DFT results

Sc3AuC (space group #140); r²SCAN; unscreened plasma energy of free electrons: 2.43 eV; lowest plasmon: 13.26 eV; sunlight absorbed by an opaque piece: 55 %; daylight through a 10 nm film: 28 %; width of hyperbolic range: 0.00 eV; mean interband ε2 from 800 to 2500 nm: 17
Ti5Ta5Nb2 (space group #2); r²SCAN; states at the Fermi level per eV per atom of its element (Ti 3d): 1.60; states at the Fermi level per eV per atom of its element (Ta 5d): 1.04; states at the Fermi level per eV per atom of its element (Nb 4d): 1.12